Computed values

Within r2SCAN+rVV10 shifted to the HSE06 gap, C$_{12}$H$_9$ClMnN$_8$ in #2 is found to have a refractive index at 589 nm for light polarized at 39° to a of 1.74, an index of refraction at 25° to the b-axis for a wavelength of 589 nm of 1.87 and a refractive index at 589 nm for light polarized at 55° to a of 2.39.
Within r2SCAN+rVV10 shifted to the HSE06 gap, C$_{14}$H$_8$Cl$_4$K$_2$O$_5$ in #15 is found to have a refractive index along the b axis at 589 nm of 1.64, a refractive index at 589 nm normal to the ab plane of 1.83 and a n (E ∥ a, λ = 589 nm) of 1.91.
Within r2SCAN+rVV10 shifted to the HSE06 gap, C$_8$H$_{10}$BrN$_3$O$_2$ in #9 is found to have a refractive index (589 nm, 41° from c) of 1.69, a refractive index at 589 nm for light polarized at 21° to a of 1.90 and a refractive index along the b axis at 589 nm of 1.95.
Within r2SCAN shifted to the HSE06 gap, LaAmZr2O7 in Imma is found to have a n (E ∥ a, λ = 589 nm) of 2.06, a refractive index along the b axis at 589 nm of 2.01 and an index of refraction along c at a wavelength of 589 nm of 2.02.
BiMg$_{30}$CoO$_{32}$ in #123 was studied in r2SCAN+U shifted to the HSE06 gap, where its n(E ⊥ c) at 589 nm equals 1.82 and its index of refraction along c at a wavelength of 589 nm equals 1.81.
Ca$_8$AuP$_5$ in #82 was studied in r2SCAN shifted to the HSE06 gap, where its n(E ⊥ c) at 589 nm equals 3.85 and its index of refraction along c at a wavelength of 589 nm equals 3.93.
Li$_3$CrNp$_2$Se$_6$ in #12 was studied in r2SCAN shifted to the HSE06 gap, where its refractive index along the b axis at 589 nm equals 1.83, its refractive index (589 nm, nearly ⊥ bc plane) equals 2.53 and its refractive index (589 nm, 6° from c) equals 2.49.
NaAg$_2$ICl$_8$ in #10 was studied in r2SCAN+rVV10 shifted to the HSE06 gap, where its refractive index along the b axis at 589 nm equals 1.32, its refractive index (589 nm, 7° from c) equals 1.68 and its refractive index (589 nm, nearly ⊥ bc plane) equals 1.77.
Within r2SCAN shifted to the HSE06 gap, weberite-type Ho$_3$TaO$_7$ is found to have a n (E ∥ a, λ = 589 nm) of 2.04, a refractive index along the b axis at 589 nm of 2.04 and an index of refraction along c at a wavelength of 589 nm of 1.98.
Rb$_2$K$_5$O$_2$I$_3$ in #139 was studied in r2SCAN+rVV10 shifted to the HSE06 gap, where its n(E ⊥ c) at 589 nm equals 1.76 and its index of refraction along c at a wavelength of 589 nm equals 1.80.
FeIn$_2$Te$_4$ in #82 was studied in r2SCAN+rVV10 shifted to the HSE06 gap, where its n(E ⊥ c) at 589 nm equals 3.26 and its index of refraction along c at a wavelength of 589 nm equals 3.08.
Y$_2$UPuO$_8$ in #47 was studied in r2SCAN shifted to the HSE06 gap, where its n (E ∥ a, λ = 589 nm) equals 2.38, its refractive index along the b axis at 589 nm equals 2.24 and its index of refraction along c at a wavelength of 589 nm equals 2.44.
CsLaSiS$_4$ in #11 was studied in r2SCAN+rVV10 shifted to the HSE06 gap, where its refractive index (589 nm, 32° from c) equals 2.20, its refractive index along the b axis at 589 nm equals 2.23 and its refractive index at 589 nm for light polarized at 12° to a equals 2.27.
Within r2SCAN+rVV10 shifted to the HSE06 gap, La9Sb16Br3 in P63/m is found to have a n(E ⊥ c) at 589 nm of 2.67 and an index of refraction along c at a wavelength of 589 nm of 2.69.
Within r2SCAN+rVV10 shifted to the HSE06 gap, Ge$_2$Sb$_2$Se$_5$ in #164 is found to have a n(E ⊥ c) at 589 nm of 5.11 and an index of refraction along c at a wavelength of 589 nm of 6.85.
Measurements on WO3 (phase not stated) find a refractive index of 2 (at 2000 nm, probably evaporated film). Within r2SCAN shifted to the HSE06 gap, tungsten(VI) oxide in #14 is found to have a refractive index at 589 nm for light polarized at 4° to a of 2.29, a refractive index along the b axis at 589 nm of 2.32 and a refractive index (589 nm, nearly ⊥ ab plane) of 2.44.
Within r2SCAN+rVV10 shifted to the HSE06 gap, K$_2$HfBr$_4$Cl$_2$ in #12 is found to have a refractive index at 589 nm for light polarized at 27° to a of 1.85, a refractive index (589 nm, 10° from c) of 1.91 and a refractive index along the b axis at 589 nm of 1.91.
Within r2SCAN shifted to the HSE06 gap + spin-orbit coupling, Y$_3$BiO$_6$ in #36 is found to have a n (E ∥ a, λ = 589 nm) of 2.26, a refractive index along the b axis at 589 nm of 2.35 and an index of refraction along c at a wavelength of 589 nm of 2.37.
Within r2SCAN+rVV10 shifted to the HSE06 gap, FrAgCu$_2$Cl$_4$ in #23 is found to have a n (E ∥ a, λ = 589 nm) of 1.82, a refractive index along the b axis at 589 nm of 1.80 and an index of refraction along c at a wavelength of 589 nm of 1.83.
KGeClF$_2$ in #11 was studied in r2SCAN shifted to the HSE06 gap, where its refractive index at 589 nm normal to the ab plane equals 1.58, its refractive index along the b axis at 589 nm equals 1.66 and its n (E ∥ a, λ = 589 nm) equals 1.88.
Hg$_2$MnF$_8$ in #12 was studied in r2SCAN+U shifted to the HSE06 gap, where its refractive index along the b axis at 589 nm equals 1.77, its refractive index (589 nm, 46° from c) equals 1.83 and its refractive index at 589 nm for light polarized at 27° to a equals 1.89.
NaMo$_2$O$_2$(PO$_4$)(P$_2$O$_7$) in #2 was studied in r2SCAN+U shifted to the HSE06 gap, where its refractive index at 589 nm for light polarized at 15° to a equals 1.79, its refractive index (589 nm, 32° from c) equals 1.82 and its index of refraction at 40° to the b-axis for a wavelength of 589 nm equals 1.92.
NaLiH$_2$ in #166 was studied in r2SCAN shifted to the HSE06 gap, where its n(E ⊥ c) at 589 nm equals 1.80 and its index of refraction along c at a wavelength of 589 nm equals 1.79.
LiAgIn2S4 in I-42m was studied in r2SCAN shifted to the HSE06 gap, where its n(E ⊥ c) at 589 nm equals 2.50 and its index of refraction along c at a wavelength of 589 nm equals 2.51.
Within r2SCAN+rVV10 shifted to the HSE06 gap, HgV$_2$O$_2$F$_8$ in #2 is found to have an index of refraction at 40° to the b-axis for a wavelength of 589 nm of 1.74, a refractive index at 589 nm for light polarized at 48° to a of 1.77 and a refractive index (589 nm, 18° from c) of 1.95.
Within r2SCAN shifted to the HSE06 gap, CoSi$_3$P$_3$ in #4 is found to have a refractive index along the b axis at 589 nm of 4.61, a refractive index (589 nm, nearly ⊥ bc plane) of 4.70 and a refractive index (589 nm, 4° from c) of 4.92.
CaZnSi$_3$O$_8$ in #2 was studied in r2SCAN shifted to the HSE06 gap, where its refractive index at 589 nm for light polarized at 30° to a equals 1.59, its index of refraction at 30° to the b-axis for a wavelength of 589 nm equals 1.61 and its refractive index (589 nm, 56° from c) equals 1.62.
Pb$_2$(Se$_2$)(SeH)$_2$ in #1 was studied in r2SCAN+rVV10 shifted to the HSE06 gap, where its refractive index at 589 nm for light polarized at 37° to a equals 3.29, its refractive index (589 nm, 14° from c) equals 3.50 and its index of refraction at 35° to the b-axis for a wavelength of 589 nm equals 4.18.
Within r2SCAN+rVV10 shifted to the HSE06 gap, CH7F5N6O2S in P-1 is found to have an index of refraction at 33° to the b-axis for a wavelength of 589 nm of 1.45, a refractive index (589 nm, 33° from c) of 1.67 and a refractive index (589 nm, 57° from c) of 1.72.
C22H26O6S in Amm2 was studied in r2SCAN+rVV10 shifted to the HSE06 gap, where its n (E ∥ a, λ = 589 nm) equals 1.92, its refractive index along the b axis at 589 nm equals 1.73 and its index of refraction along c at a wavelength of 589 nm equals 1.73.
C$_{12}$H$_8$Br$_2$N$_4$Ni in #58 was studied in r2SCAN+rVV10 shifted to the HSE06 gap, where its n (E ∥ a, λ = 589 nm) equals 1.96, its refractive index along the b axis at 589 nm equals 2.04 and its index of refraction along c at a wavelength of 589 nm equals 1.65.
Within r2SCAN+rVV10 shifted to the HSE06 gap, Ba$_2$SrAs$_2$ in #14 is found to have a refractive index along the b axis at 589 nm of 3.54, a refractive index at 589 nm for light polarized at 17° to a of 3.55 and a refractive index (589 nm, 12° from c) of 3.65.